{"compound": "CuAuS4", "space_group": "P2/c", "method": "r2SCAN meta-GGA", "theoretical min. direct gap [eV]": 0.52, "theoretical electronic band gap E_g with SOC included [eV]": 0.19}
{"compound": "LiPuO2(PO4)", "space_group": "P-1, No. 2", "method": "r2SCAN+U", "V_zz(Li) [×10²¹ V/m²]": 0.15, "η of the EFG at Li": 0.52, "magnitude of C_Q(Li) [MHz]": 0.146, "highest ν_NQR(Li) [MHz]": 0.076, "V_zz(P) [×10²¹ V/m²]": 0.43, "η of the EFG at P": 0.89}